When conduction-band electrons in Ba5 Bi2 O2 in No. 123 is calculated with HSE06+SOC, the thermopower S with 1e+18 carriers/cm³ at 900 K is -6 μV/K, the thermopower S with 1e+19 carriers/cm³ at 900 K is -140 μV/K and the thermopower S with 1e+20 carriers/cm³ at 900 K is -121 μV/K.
We ran HSE06+SOC on electrons in Ca4SeS3 in P4/mmm and found that its thermopower S with 1e+18 carriers/cm³ at 900 K is -636 μV/K, its thermopower S with 1e+19 carriers/cm³ at 900 K is -438 μV/K, its thermopower S with 1e+20 carriers/cm³ at 900 K is -246 μV/K and its thermopower S with 1e+21 carriers/cm³ at 900 K is -89 μV/K.
When hole-type charge carriers in As1 Nd1 Pd1 in No. 194 is calculated with DFT-HSE06, the thermopower S with 1e+18 carriers/cm³ at 900 K is -12 μV/K, the thermopower S with 1e+19 carriers/cm³ at 900 K is -12 μV/K, the thermopower S with 1e+20 carriers/cm³ at 900 K is -8 μV/K and the thermopower S with 1e+21 carriers/cm³ at 900 K is 27 μV/K.
We ran HSE06+SOC on conduction-band electrons in Hg5 Se1 Te4 in No. 160 and found that its thermopower S with 1e+18 carriers/cm³ at 900 K is -48 μV/K, its thermopower S with 1e+19 carriers/cm³ at 900 K is -75 μV/K and its thermopower S with 1e+20 carriers/cm³ at 900 K is -63 μV/K.
When electrons in Mg4GeSi in P4/mmm is calculated with r2SCAN+SOC (remark: The undoped crystal's own electrons and holes change the coefficient by 10 μV/K or more up to 10¹⁹ per cm³ at 600 K and up to 10¹⁹ at 900 K, and the second set's often at heavier doping and lower temperature too. Those values hang on the gap, and on giving electrons and holes the same relaxation time. r2SCAN usually makes a gap too narrow. HSE06 gives these bands a gap of 0.39 eV), the thermopower S with 1e+18 carriers/cm³ at 900 K is -10 μV/K, the thermopower S with 1e+19 carriers/cm³ at 900 K is -120 μV/K and the thermopower S with 1e+20 carriers/cm³ at 900 K is -193 μV/K.
We ran r2SCAN+SOC on hole-type charge carriers in Al2 Ge1 O1 in No. 122 (remark: The undoped crystal's own electrons and holes change the coefficient by 10 μV/K or more up to 10²⁰ per cm³ at 300 K, up to 10²¹ at 600 K and up to 10²¹ at 900 K, and the second set's often at heavier doping and lower temperature too. Those values hang on the overlap, and on giving electrons and holes the same relaxation time. r2SCAN can close a real gap. HSE06 gives these bands no gap) and found that its thermopower S with 1e+18 carriers/cm³ at 900 K is 18 μV/K, its thermopower S with 1e+19 carriers/cm³ at 900 K is 19 μV/K, its thermopower S with 1e+20 carriers/cm³ at 900 K is 26 μV/K and its thermopower S with 1e+21 carriers/cm³ at 900 K is 55 μV/K.
We ran HSE06+SOC on conduction-band electrons in Al1 Sc1 Se3 in No. 40 and found that its thermopower S with 1e+18 carriers/cm³ at 900 K is -706 μV/K, its thermopower S with 1e+19 carriers/cm³ at 900 K is -508 μV/K, its thermopower S with 1e+20 carriers/cm³ at 900 K is -313 μV/K and its thermopower S with 1e+21 carriers/cm³ at 900 K is -142 μV/K.
We ran HSE06+SOC on hole-type charge carriers in In2 S2 Te2 Zn1 in No. 1 and found that its thermopower S with 1e+18 carriers/cm³ at 900 K is 628 μV/K, its thermopower S with 1e+19 carriers/cm³ at 900 K is 430 μV/K, its thermopower S with 1e+20 carriers/cm³ at 900 K is 242 μV/K and its thermopower S with 1e+21 carriers/cm³ at 900 K is 99 μV/K.
When conduction-band electrons in Al2 S4 Zn1 in No. 227 is calculated with r2SCAN+SOC, the thermopower S with 1e+18 carriers/cm³ at 900 K is -638 μV/K, the thermopower S with 1e+19 carriers/cm³ at 900 K is -441 μV/K, the thermopower S with 1e+20 carriers/cm³ at 900 K is -249 μV/K and the thermopower S with 1e+21 carriers/cm³ at 900 K is -96 μV/K.
We ran r2SCAN+SOC on electrons in Li14P2O3N6 in P-3 and found that its thermopower S with 1e+18 carriers/cm³ at 900 K is -680 μV/K, its thermopower S with 1e+19 carriers/cm³ at 900 K is -483 μV/K, its thermopower S with 1e+20 carriers/cm³ at 900 K is -296 μV/K and its thermopower S with 1e+21 carriers/cm³ at 900 K is -140 μV/K.
We ran r2SCAN+SOC on hole-type charge carriers in As3 Ga1 In2 in No. 119 (remark: The undoped crystal's own electrons and holes change the coefficient by 10 μV/K or more up to 10¹⁹ per cm³ at 600 K and up to 10¹⁹ at 900 K, and the second set's often at heavier doping and lower temperature too. Those values, of which some even have their sign reversed, hang on the gap, and on giving electrons and holes the same relaxation time. r2SCAN usually makes a gap too narrow. HSE06 gives these bands a gap of 0.49 eV) and found that its thermopower S with 1e+18 carriers/cm³ at 900 K is -80 μV/K, its thermopower S with 1e+19 carriers/cm³ at 900 K is 203 μV/K, its thermopower S with 1e+20 carriers/cm³ at 900 K is 241 μV/K and its thermopower S with 1e+21 carriers/cm³ at 900 K is 105 μV/K.
We ran HSE06+SOC on electrons in K2PbBe2F8 in R-3m and found that its thermopower S with 1e+18 carriers/cm³ at 900 K is -785 μV/K, its thermopower S with 1e+19 carriers/cm³ at 900 K is -587 μV/K, its thermopower S with 1e+20 carriers/cm³ at 900 K is -388 μV/K and its thermopower S with 1e+21 carriers/cm³ at 900 K is -184 μV/K.